When Nb$_2$Ca$_4$O$_9$ (P$\bar{1}$) is calculated with DFT (r2SCAN), the mean atoms-in-molecules (AIM) basin volume for Ca is 11.6 Å³, the mean atoms-in-molecules (AIM) basin volume for Nb is 9.1 Å³ and the mean atoms-in-molecules (AIM) basin volume for O is 14.2 Å³.
We ran DFT (r2SCAN) on Np$_3$S$_6$H (Cmc2$_1$) and found that its mean atoms-in-molecules (AIM) basin volume for Np is 19.7 Å³, its mean atoms-in-molecules (AIM) basin volume for H is 6.6 Å³ and its mean atoms-in-molecules (AIM) basin volume for S is 27.6 Å³.
We ran r2SCAN+rVV10 on GaBiK$_2$I$_6$ (R3) and found that its mean atoms-in-molecules (AIM) basin volume for K is 23.6 Å³, its mean atoms-in-molecules (AIM) basin volume for Bi is 24.7 Å³, its mean atoms-in-molecules (AIM) basin volume for Ga is 22.5 Å³ and its mean atoms-in-molecules (AIM) basin volume for I is 54.0 Å³.
When Mn$_2$CuLiO$_6$ (Cm) is calculated with r2SCAN+U, the mean atoms-in-molecules (AIM) basin volume for Li is 3.3 Å³, the mean atoms-in-molecules (AIM) basin volume for Cu is 10.4 Å³, the mean atoms-in-molecules (AIM) basin volume for Mn is 6.6 Å³ and the mean atoms-in-molecules (AIM) basin volume for O is 13.8 Å³.